Formula  Space group  Theory  Result
MgPtIrO6  P-31c  r²SCAN  shear modulus of elasticity 65.2 GPa; Young's modulus 168 GPa; Poisson's ratio 0.29; density 8.43 g cm⁻³; K 123 GPa; universal anisotropy index A^U 0.63
Ti$_2$Co$_3$CuGa$_2$  #224  GGA-PBEsol  shear modulus of elasticity 77 GPa; Young's modulus 204 GPa
C$_2$H$_4$K$_2$N$_8$O$_2$  #14  r²SCAN+rVV10  shear modulus of elasticity 11.2 GPa; Young's modulus 29.7 GPa; Poisson's ratio 0.33; density 2.03 g cm⁻³; K 26.7 GPa; universal anisotropy index A^U 2.1
LaY$_2$Ga  #123  r²SCAN  shear modulus of elasticity 29.6 GPa; Young's modulus 72.8 GPa; Poisson's ratio 0.23; density 5.54 g cm⁻³; K 44.6 GPa; universal anisotropy index A^U 0.99
Sc$_4$Hf  #65  r²SCAN  shear modulus of elasticity 37.0 GPa; Young's modulus 92.9 GPa; Poisson's ratio 0.25; density 4.95 g cm⁻³; K 62.9 GPa; universal anisotropy index A^U 0.26
Cu$_3$Mo$_2$O$_9$  #62  r²SCAN  shear modulus of elasticity 29.7 GPa; Young's modulus 75.9 GPa; Poisson's ratio 0.28; density 4.51 g cm⁻³; K 47.6 GPa; universal anisotropy index A^U 1.3
LaY(AsO$_4$)$_2$  #82  r²SCAN  shear modulus of elasticity 60.6 GPa; Young's modulus 160 GPa; Poisson's ratio 0.32; density 5.60 g cm⁻³; K 146 GPa; universal anisotropy index A^U 0.45
WMo$_2$Si$_6$  #21  r²SCAN  shear modulus of elasticity 166 GPa; Young's modulus 400 GPa; Poisson's ratio 0.21; density 7.54 g cm⁻³; K 227 GPa; universal anisotropy index A^U 0.05
Ni$_2$Ga$_2$Ge  #164  r²SCAN  shear modulus of elasticity 66.2 GPa; Young's modulus 170 GPa; Poisson's ratio 0.29; density 7.99 g cm⁻³; K 132 GPa; universal anisotropy index A^U 0.19
Ti$_2$GaB$_2$  #187  r²SCAN  shear modulus of elasticity 139 GPa; Young's modulus 328 GPa
MnFe$_3$Ga  #11  r²SCAN  shear modulus of elasticity 56.8 GPa; Young's modulus 149 GPa; Poisson's ratio 0.31; density 7.69 g cm⁻³; K 132 GPa; universal anisotropy index A^U 4.8
GaAl$_2$As$_3$  #9  r²SCAN  shear modulus of elasticity 46 GPa; Young's modulus 114 GPa